SevenNet-l3i5 (machine-learned potential) run on ScGaO3 (space group R-3) finished: volume of the conventional unit cell (hexagonal axes) = 329.3 Å³, number of formula units Z = 6
r²SCAN+D3(BJ) run on Te3P4 (space group R-3m, rhombohedral) finished: volume of the conventional unit cell (hexagonal axes) = 935.1 Å³, number of formula units Z = 6
HSE06 run on Heusler Cu2MnIn finished: volume of the unit cell (16 atoms) = 247.4 Å³
r2SCAN run on Hf6Co5 (space group Immm, orthorhombic) finished: volume of the unit cell (22 atoms) = 369.6 Å³, volume per atom = 16.80 Å³
PET-OMat-S (machine-learned potential) run on Al8BGe5 (space group R-3m, rhombohedral) finished: volume of the unit cell (hexagonal axes, Z = 3) = 872.9 Å³
HSE06 run on TaV3Pt4 (space group I4/mmm, tetragonal) finished: unit cell volume (Z = 2) = 231.0 Å³
PBE run on LT-TiPtGe finished: volume of the conventional unit cell = 215.1 Å³, number of atoms in the cell = 12
HSE06 run on Ga (space group Cmcm, orthorhombic) finished: conventional cell volume (4 atoms) = 74.33 Å³